At the r2SCAN level, Ba₂Zn₄GeSi₃ in P-4m2 shows a reflectance (λ = 450 nm) of 55 %, a reflectance (λ = 550 nm) of 49 %, a reflectance (λ = 633 nm) of 46 % and a reflectance (λ = 650 nm) of 45 %.